compound	symmetry	functional	remark	result
cadmium manganese sulfide CdMnS₂	P3m1, no. 156	SevenNet-0 (machine-learned potential)	not the ground state	unit cell volume (4 atoms) 96.47 Å³
S₃Se₂TeZn₆	P4̄m2, no. 115	PET-OMat-S (machine-learned potential)	-	cell volume V (12 atoms) 273.3 Å³
cesium silver rhodium fluoride Cs₂AgRhF₆	Fm3̄m, no. 225	SevenNet-l3i5 (machine-learned potential)	-	volume of the conventional unit cell 734.0 Å³; number of atoms in the cell 40
NbMo3Co3	P-6m2	r2SCAN	-	cell volume (Z = 1) 93.97 Å³
intermetallic La₃NiPt₂Zn₃	P6̄2m, no. 189	r2SCAN	-	unit-cell volume (9 atoms) 190.8 Å³
cadmium zinc oxide CdZn₃O₄	Amm2, no. 38	PBEsol+D3(BJ)	-	unit cell volume 210.6 Å³; number of formula units Z 2; volume per atom 13.16 Å³
YNi3Ru3P4	P-6m2	r2SCAN	-	unit-cell volume 145.9 Å³; number of formula units Z 1
orthorhombic neodymium cobaltate	-	r²SCAN+U	-	unit cell volume (20 atoms) 215.6 Å³